- BiNb2S4 [Pmc21]: r2SCAN+rVV10 cell volume V (14 atoms) 326.2 Å³, volume per atom 23.30 Å³
- triclinic ordered Sn0.25Ge0.75S2 [P1]: r²SCAN volume of the unit cell 315.3 Å³, number of atoms in the cell 12, volume per atom 26.27 Å³
- rhombohedral Ba6PtCu [R-3]: r²SCAN cell volume (hexagonal axes, Z = 3) 1237 Å³
- ZrCoIn [P-62m]: r2SCAN+rVV10 unit cell volume (9 atoms) 157.8 Å³
- tetragonal Sr3TiPbO7 [I4mm]: r²SCAN cell volume 344.1 Å³, number of atoms in the cell 24
- trigonal Bi4Sb3Te [P-3m1]: r2SCAN+rVV10 unit-cell volume 1612 Å³, number of formula units Z 6
- triclinic La3Mn2Ta2O12 [P1]: PBE cell volume 257.3 Å³, number of atoms in the cell 19
- trigonal LaSnSbO6 [P312]: r²SCAN volume of the conventional unit cell (9 atoms) 128.7 Å³, volume per atom 14.30 Å³
- rhombohedral RbLaS2 [R-3m]: HSE06 unit cell volume (hexagonal axes, Z = 3) 369.6 Å³
- cubic ThRu [Pm-3m]: r²SCAN unit cell volume 44.72 Å³, number of atoms in the cell 2
- monoclinic MgCd2ZnSe4 [Pm]: r²SCAN unit cell volume 212.9 Å³, number of atoms in the cell 8
- monoclinic Ir7NiSn2Ge2 [Cm]: r²SCAN unit cell volume 361.7 Å³, number of atoms in the cell 24, volume per atom 15.07 Å³
- tetragonal Pb2OS [P-4m2]: LDA unit cell volume 86.03 Å³, number of atoms in the cell 4
- monoclinic In2Ga3As4Sb [Cm]: r2SCAN+D3(BJ)-ATM conventional cell volume 515.9 Å³, number of formula units Z 2
- cubic anhydrous beryllium sulfate (BeSO4) [F-43m]: PBE conventional cell volume 363.8 Å³, number of formula units Z 4, volume per atom 15.16 Å³
- tetragonal CrGeAl2 [I4/mmm]: BEEF-vdW volume of the conventional unit cell 118.5 Å³, number of atoms in the cell 8, volume per atom 14.81 Å³
- hexagonal PaTcP [P63/mmc]: r2SCAN+rVV10 cell volume V 107.8 Å³, number of atoms in the cell 6
- rhombohedral Sc3Se2SF3 [R32]: PBEsol unit cell volume (hexagonal axes, 27 atoms) 401.7 Å³
- monoclinic AlSi3N [Cc]: r²SCAN unit cell volume 320.2 Å³, number of atoms in the cell 20, volume per atom 16.01 Å³
- trigonal silver bismuth ditelluride (AgBiTe2) [P3221]: HSEsol unit-cell volume 341.5 Å³, number of formula units Z 3
- In2AlAs3 [I-4m2]: PBE+D3(BJ) unit cell volume 320.4 Å³, number of atoms in the cell 12
- cubic Cs2NaCoCl6 [Fm-3m]: PBE unit cell volume 1104 Å³, number of formula units Z 4
- orthorhombic CsAg2Br3 [Immm]: PBEsol unit cell volume (12 atoms) 369.2 Å³, volume per atom 30.76 Å³
- monoclinic MnFe2CoNi2 [P2/m]: PBE volume of the conventional unit cell 70.14 Å³, number of atoms in the cell 6, volume per atom 11.69 Å³
- monoclinic K2NaFeO3 [C2/m]: r²SCAN unit cell volume (Z = 4) 450.8 Å³
- monoclinic SnSiO4 [P21]: PBEsol volume of the unit cell 176.3 Å³, number of formula units Z 2
- rocksalt indium mononitride [Fm-3m]: SevenNet-l3i5 (machine-learned potential) unit cell volume 104.5 Å³, number of atoms in the cell 8
- tetragonal Pd9NiSn2 [P4/mmm]: PBEsol unit-cell volume 179.9 Å³, number of formula units Z 1
- cubic Au2ZnGe [Fm-3m]: rev-vdW-DF2 unit-cell volume (16 atoms) 278.3 Å³, volume per atom 17.40 Å³
- monoclinic Cs2Mg2Br3I3 [Pm]: PBEsol unit-cell volume (10 atoms) 362.3 Å³
- TbO(NO3) [Aem2]: r²SCAN volume of the unit cell 304.3 Å³, number of atoms in the cell 24
- tetragonal AuInI4 [I-4]: r2SCAN+rVV10 conventional cell volume (Z = 2) 466.9 Å³